First-principles data

formula; symmetry; method; result
PrRhGe₃ (praseodymium rhodium germanide); No. 107; DFT (r2SCAN); "ρa(300 K) 26 micro-ohm cm; resistivity ρc at T = 300 K 28 micro-ohm cm"
Pd-Cu-Zn compound Pd₂CuZn₃; No. 123; DFT (r2SCAN); "ρa(300 K) 6.2 micro-ohm cm; resistivity ρc at T = 300 K 5.4 micro-ohm cm"
YbMgGa4; P-6m2; DFT (r2SCAN); "ρa(300 K) 19 micro-ohm cm; resistivity ρc at T = 300 K 42 micro-ohm cm"
Ba-Bi compound Ba₂Bi; No. 139; PBEsol with spin–orbit coupling; "ρa(300 K) 130 micro-ohm cm; resistivity ρc at T = 300 K 1200 micro-ohm cm"
SrIr₂Ge₂ (strontium iridium germanide); No. 139; PBEsol with spin–orbit coupling; "ρa(300 K) 26 micro-ohm cm; resistivity ρc at T = 300 K 13 micro-ohm cm"
Hf-Pd-Pt-Au compound HfPdPtAu; No. 119; PBEsol with spin–orbit coupling; "ρa(300 K) 11 micro-ohm cm; resistivity ρc at T = 300 K 6.5 micro-ohm cm"
ZrAs₂ (zirconium arsenide); No. 62; DFT (r2SCAN); "ρa(300 K) 40 micro-ohm cm; ρ (I ∥ b) at 300 K 43 micro-ohm cm; resistivity ρc at T = 300 K 130 micro-ohm cm"
Fe-Co-Al compound Fe₂CoAl; No. 71; DFT (PBEsol); "ρa(300 K) 11 micro-ohm cm; ρ (I ∥ b) at 300 K 9.8 micro-ohm cm; resistivity ρc at T = 300 K 12 micro-ohm cm"
YNiGa4; Cmcm; DFT (r2SCAN); "ρa(300 K) 16 micro-ohm cm; ρ (I ∥ b) at 300 K 36 micro-ohm cm; resistivity ρc at T = 300 K 21 micro-ohm cm"
IrGe (iridium germanide); No. 62; DFT (r2SCAN); "ρa(300 K) 74 micro-ohm cm; ρ (I ∥ b) at 300 K 21 micro-ohm cm; resistivity ρc at T = 300 K 38 micro-ohm cm"
Sm-Pd-Cd compound Sm₂Pd₂Cd; No. 127; DFT (r2SCAN); "ρa(300 K) 38 micro-ohm cm; resistivity ρc at T = 300 K 53 micro-ohm cm"
Ho-Pd-Sn compound HoPdSn; No. 62; DFT (r2SCAN); "ρa(300 K) 44 micro-ohm cm; ρ (I ∥ b) at 300 K 28 micro-ohm cm; resistivity ρc at T = 300 K 42 micro-ohm cm"